Compound & Symmetry & Theory & Unit-cell volume [Å³] & Number of atoms in the cell \\
\hline
ZrTiSnSe6 & P3m1 & rev-vdW-DF2 & 219.4 & 9 \\